Calculated properties

r2SCAN+U predicts that AlVO3 (P1) has a distance to the next valence band of its spin of 0.36 eV and a distance to the valence top of the other spin of 0.16 eV.
r²SCAN gives Na3EuF6 (No. 148) a distance to the next valence band of its spin of 0.00 eV and a distance to the valence top of the other spin of 1.87 eV.
r2SCAN+U gives KCuFe(PO4)2 (P21/c) a distance to the next valence band of its spin of 0.00 eV.
r2SCAN+rVV10 predicts that Cs3Tm3NpS8 (No. 166) has a distance to the next valence band of its spin of 0.02 eV.
r2SCAN+U predicts that SrCaCoF7 (No. 62) has a distance to the next valence band of its spin of 0.00 eV.
r2SCAN+U gives Na6NiCl8 (Fm-3m) a distance to the next valence band of its spin of 0.02 eV.
r2SCAN+U predicts that Sr2VWO6 (Fm-3m) has a distance to the next valence band of its spin of 0.23 eV.
r2SCAN+rVV10 predicts that C6H16Cl4CoN2 (No. 15) has a distance to the next valence band of its spin of 0.00 eV and a distance to the valence top of the other spin of 0.86 eV.
r2SCAN+U gives Rh2O3(II)-type iron sesquioxide a distance to the next valence band of its spin of 0.02 eV.
r2SCAN+U gives Li4CoIrO6 (No. 5) a distance to the next valence band of its spin of 0.28 eV.
r²SCAN predicts that Sr2YRuO6 (Fm-3m) has a distance to the next valence band of its spin of 0.33 eV.
r²SCAN predicts that AgMnIO6 (No. 149) has a distance to the next valence band of its spin of 0.16 eV.
r2SCAN+U+rVV10 gives RbMnI2Br (No. 108) a distance to the next valence band of its spin of 0.03 eV.
r²SCAN predicts that K3Cm(PO4)2 (No. 11) has a distance to the next valence band of its spin of 0.06 eV.
r2SCAN+U gives Na2LiNi3O6 (P-1) a distance to the next valence band of its spin of 0.09 eV.
r2SCAN+U gives CeUO4 (No. 166) a distance to the next valence band of its spin of 1.00 eV.
r2SCAN+U gives CuHg2NiF8 (P-1) a distance to the next valence band of its spin of 0.00 eV.
r2SCAN+U gives CuCo2(AsO4)2 (No. 2) a distance to the next valence band of its spin of 0.14 eV.
r2SCAN+rVV10 predicts that Na3BaEu2BiSb2 (Amm2) has a distance to the next valence band of its spin of 0.00 eV.
r2SCAN+rVV10 predicts that OsSe2Cl12 (Fdd2) has a distance to the next valence band of its spin of 0.35 eV.
r²SCAN predicts that TlCu5V3O13 (No. 2) has a distance to the next valence band of its spin of 0.01 eV.
r2SCAN+rVV10 gives CsCuMnSe2 (Cmme) a distance to the next valence band of its spin of 0.00 eV.
r2SCAN+U+rVV10 predicts that MnSn3Br6Cl2 (No. 12) has a distance to the next valence band of its spin of 0.23 eV.
r2SCAN+U+rVV10 gives K2LiCrBr6 (No. 164) a distance to the next valence band of its spin of 0.14 eV.